Calculated properties

BaGeTeO6 in P312, no. 149; r²SCAN; unit cell volume (9 atoms): 132.2 Å³; volume per atom: 14.69 Å³
Mg3Ni2Ir3B in P-62m; r²SCAN; unit cell volume (9 atoms): 117.1 Å³
Ca2Y2HfSi3O13 in P-1, no. 2; r2SCAN+rVV10; unit cell volume (Z = 2): 493.1 Å³
Ba2Hf3O8 in C2/m, no. 12; r²SCAN; unit cell volume: 426.4 Å³; number of atoms in the cell: 26
LaHfAs2 in R-3m, no. 166; r2SCAN+rVV10; unit cell volume (hexagonal axes): 284.1 Å³; number of atoms in the cell: 12
Cu2Zn in I4/mmm, no. 139; PET-OMat-S (machine-learned potential); unit cell volume (Z = 2): 75.35 Å³
AlMo5 in Cmmm, no. 65; EAM (force field); unit cell volume (12 atoms): 191.5 Å³; volume per atom: 15.96 Å³
Cd3ZnS3Se in P3m1, no. 156; PET-OMat-S (machine-learned potential); unit cell volume: 204.3 Å³; number of formula units Z: 1; volume per atom: 25.54 Å³
Na3Sc3Ag6AsP5 in P3; PET-MAD-S 1.6 (machine-learned potential); unit cell volume (Z = 1): 333.4 Å³; volume per atom: 18.52 Å³
Zn4SSe2Te in Amm2, no. 38; r²SCAN; unit cell volume: 373.4 Å³; number of formula units Z: 2
Pb4SnS5 in C2/m; PET-MAD-S 1.6 (machine-learned potential); unit cell volume: 527.7 Å³; number of formula units Z: 2; volume per atom: 26.39 Å³
Y2Ni2Al in Immm, no. 71; GGA-PBEsol; unit cell volume: 181.6 Å³; number of atoms in the cell: 10
MgHgZn2Se4 in P3m1, no. 156; GGA-PBEsol; unit cell volume: 198.8 Å³; number of atoms in the cell: 8
orthorhombic MgSiN2 in Pna21, no. 33; MACE-MPA-0 (machine-learned potential); unit cell volume (16 atoms): 173.8 Å³
Sr4Zn3Al3Si17 in R3c, no. 161; r²SCAN; unit cell volume (hexagonal axes): 3426 Å³; number of atoms in the cell: 162
NbRuPtCu in Pmmm, no. 47; r²SCAN; unit cell volume (4 atoms): 57.56 Å³
Au4Ag2ZnCd in I4/mmm, no. 139; TM; unit cell volume (16 atoms): 269.9 Å³
Ru2Pt in P-3m1; GGA-PBEsol; unit cell volume (3 atoms): 41.71 Å³
BaCuAuP in P4/nmm, no. 129; r²SCAN; unit cell volume (Z = 2): 179.0 Å³
WMo in P4/mmm, no. 123; MACE-MPA-0 (machine-learned potential); unit cell volume: 95.09 Å³; number of formula units Z: 3
AuCd-type MoIr; PET-OMat-S (machine-learned potential); unit cell volume: 59.82 Å³; number of formula units Z: 2
YLaAl2Si2 in P-3m1, no. 164; LAK; unit cell volume: 131.7 Å³; number of atoms in the cell: 6
Na3AlH6 in P21/c; r²SCAN; unit cell volume: 223.4 Å³; number of formula units Z: 2
NbTi3O8 in C222; CHGNet 0.3.0 (machine-learned potential); unit cell volume (24 atoms): 292.9 Å³
Pb2SbTaO6 in Amm2, no. 38; SevenNet-0 (machine-learned potential); unit cell volume: 385.3 Å³; number of atoms in the cell: 20
LaVO4 in P21/c, no. 14; revPBE; unit cell volume (24 atoms): 351.1 Å³
In6AsPS4 in C2/m, no. 12; r2SCAN+SOC; unit cell volume: 526.9 Å³; number of formula units Z: 2
ScSb3Se4Te2 in Pm, no. 6; rVV10; unit cell volume (Z = 1): 293.7 Å³
MgHgZnSSe2 in Cc, no. 9; GGA-PBEsol; unit cell volume (24 atoms): 584.7 Å³; volume per atom: 24.36 Å³
HgBe3STe3 in Amm2, no. 38; HSE06; unit cell volume: 369.6 Å³; number of formula units Z: 2; volume per atom: 23.10 Å³
Bi2O2Se in I4/mmm, no. 139; r²SCAN; unit cell volume: 186.2 Å³; number of formula units Z: 2; volume per atom: 18.62 Å³
Nb3Ru in P4/mmm, no. 123; GGA-PBEsol; unit cell volume: 65.28 Å³; number of atoms in the cell: 4